LDA predicts that Ba2Ta2Se2OF2 (I4/mmm) has a volume per atom of 18.4 A^3/atom.
HSE06+SOC predicts that electrons in Bi2MgHfO6 (R3) has a Seebeck coefficient at 600 K and a carrier concentration of 1e+18 cm⁻³ of -640 μV K⁻¹, a Seebeck coefficient at 600 K and a carrier concentration of 1e+19 cm⁻³ of -442 μV K⁻¹, a Seebeck coefficient at 600 K and a carrier concentration of 1e+20 cm⁻³ of -249 μV K⁻¹ and a Seebeck coefficient at 600 K and a carrier concentration of 1e+21 cm⁻³ of -86 μV K⁻¹.
r2SCAN predicts that Ba2IrO12Rh3 (R3m, rhombohedral) has a Ba 5d partial density of states at the Fermi level per eV per Ba atom of 0.056, a Rh 4d partial density of states at the Fermi level per eV per Rh atom of 0.79, an Ir 5d partial density of states at the Fermi level per eV per Ir atom of 1.26 and an O 2p partial density of states at the Fermi level per eV per O atom of 0.31.
r2SCAN gives Tb4Co3Ga16 (P4/mmm) a R(450 nm) of 57 %, a R(550 nm) of 57 %, a R(633 nm) of 58 % and a R(650 nm) of 58 %.
PBEsol predicts that CoNi2Pd (P4/mmm, tetragonal) (+1% (001) biaxial strain) has a volume per atom of 11.6 A^3/atom.
OFR2 predicts that 6R-TaSe2 (R3m) (at 4.5 GPa) has a D(E) averaged from about 0.2 eV below to about 0.2 eV above EF of 0.571 states/eV per atom.
r2SCAN gives B4CeCo4 (P42/nmc, tetragonal) a bulk modulus B0 of 231 GPa.
r2SCAN gives AgBiO3 (C2/m) a ρλ along the worst axis of 554 ×10⁻¹⁶ Ω m².
r2SCAN+SOC predicts that holes in As2OSr4 (I4/mmm, tetragonal) has a Seebeck coefficient at 900 K and a carrier concentration of 1e+18 cm⁻³ of 700 μV K⁻¹, a Seebeck coefficient at 900 K and a carrier concentration of 1e+19 cm⁻³ of 503 μV K⁻¹, a Seebeck coefficient at 900 K and a carrier concentration of 1e+20 cm⁻³ of 308 μV K⁻¹ and a Seebeck coefficient at 900 K and a carrier concentration of 1e+21 cm⁻³ of 139 μV K⁻¹.
r2SCAN+rVV10 gives Ag2S (P4/nmm, tetragonal) a mean net atomic charge of Ag from Bader analysis of 0.33 e and a mean net atomic charge of S from Bader analysis of -0.66 e.
r2SCAN+rVV10 predicts that C13H15Cl2NO (P21, monoclinic) has a minimum hydrogen–nitrogen bond distance d_min of 1.02 angstrom, a minimum carbon–hydrogen bond distance d_min of 1.08 angstrom, a minimum carbon–oxygen bond distance d_min of 1.24 angstrom, a nearest-neighbour C–C distance of 1.39 angstrom and a minimum carbon–chlorine bond distance d_min of 1.76 angstrom.
r2SCAN predicts that W2Ru (Cmcm) has a D(E) averaged from about 0.2 eV below to about 0.2 eV above EF of 0.776 states/eV per atom.
optB88-vdW predicts that CdGeRb2Se4 (I-4, tetragonal) (I-4 atomic arrangement with 33% mixed pairs) (remark: doubtful: it includes the strain energy of another functional's geometry) has an energy relative to the I-4 ordering with 100% unlike pairs of 104.2 meV/atom.
HSE06 predicts that Mg2ZnO3 (P-6m2) has a theoretical min. direct gap of 4.086 eV.
r2SCAN predicts that Na15Pb4 (I-43d) has a net spin magnetisation including spin-orbit coupling of 0.00 μB per formula unit.
r2SCAN gives Ba3CuO9Ru2 (C2/m, monoclinic) an E_f of -1.99 eV/atom.
r2SCAN gives C49-Si2Ti (+1% (100) biaxial strain) a D(E) averaged from about 0.2 eV below to about 0.2 eV above EF of 0.249 states/eV per atom, a ΔE vs. the undeformed cell of 2.350 meV/atom and a direction-averaged in-plane stress σip (positive for tension) of 2.617 GPa.
PBEsol on HSE06 bands+SOC gives GaInO4Zn (R3m, rhombohedral) (applied [0001]–[11-20] shear of +4.5%) a directionally averaged electron mobility at 300 K of 327.0 cm² V⁻¹ s⁻¹. Experiment gives GaInO4Zn (amorphous) an electron mobility of 10 cm²/(V s) (298 K, film deposited at room temperature).
r2SCAN+rVV10 gives Ag2F4Sr (I4/mmm, tetragonal) a bulk modulus B0 of 82 GPa.
r2SCAN gives Pd3Pt3Y2 (Pmmm, orthorhombic) a volume per atom of 17.2 A^3/atom.
derived from HSE06, and from the study of self-trapping (r2SCAN, with the carrier's self-interaction removed), with any spin-orbit correction gives Na2Sn2W3O12 (I213) a theoretical energy gap, corrected for any spin-orbit coupling, minus the depth of the self-trapped electron state below the CBM of 1.36 eV.
r2SCANh predicts that Rb2SeCl4IBr (I4mm) (-1.2% biaxial strain in the (110) plane) has a theoretical min. direct gap of 2.804 eV.
HSE06 predicts that CaLaMo2O6 (Pm, monoclinic) has a theoretical VBM–CBM gap of 1.32 eV.
HSE06 gives TlTbTe2 (R-3m) a thermoelectric power of the undoped crystal parallel to the a axis at 600 K of 26 μV K⁻¹, a thermoelectric power of the undoped crystal parallel to the a axis at 900 K of -18 μV K⁻¹, an undoped c-axis Seebeck coefficient at 600 K of 773 μV K⁻¹ and an undoped c-axis Seebeck coefficient at 900 K of 543 μV K⁻¹.
r2SCAN+U+rVV10 predicts that Cl7NiRb2 (C2/c, monoclinic) has a mean net atomic charge of Rb from Bader analysis of 0.88 e, a mean net atomic charge of Ni from Bader analysis of 1.15 e and a mean net atomic charge of Cl from Bader analysis of -0.42 e.
r2SCAN+rVV10 predicts that Bi2ZnZr (P2/m, monoclinic) has a volume per atom of 23.9 A^3/atom.
r2SCAN+rVV10 gives β-O5V2 a minimum vanadium–oxygen bond distance d_min of 1.56 angstrom.
HSE06+SOC predicts that holes in HgP2 (Pna21) has a Seebeck coefficient at 300 K and a carrier concentration of 1e+18 cm⁻³ of 522 μV K⁻¹, a Seebeck coefficient at 300 K and a carrier concentration of 1e+19 cm⁻³ of 328 μV K⁻¹, a Seebeck coefficient at 300 K and a carrier concentration of 1e+20 cm⁻³ of 160 μV K⁻¹ and a Seebeck coefficient at 300 K and a carrier concentration of 1e+21 cm⁻³ of 67 μV K⁻¹.
r2SCAN+rVV10 predicts that La2OYZr (P4/mmm, tetragonal) has a density of states at the Fermi level of 0.64 per eV per atom.
HSE06 predicts that CaMn2O12Sr3Ti2 (Cmm2, orthorhombic) has a max abs(m) in Mn atomic spheres of 2.58 μ_B.
HSE06 gives Ba2Cd2O2TeSe (P3m1) a theoretical smallest valence-to-conduction band separation at the same k-point of 1.77 eV, a theoretical E_gap with SO coupling of 1.47 eV and a theoretical smallest direct gap including spin–orbit coupling (SOC) of 1.47 eV.
r2SCAN+U ΔSCF, scaled to measurement predicts that Al2B3O12Y3 (Ia-3d, cubic) has an est. first 4f-to-5d transition energy of Ce(III) in absorption of 1.27 eV.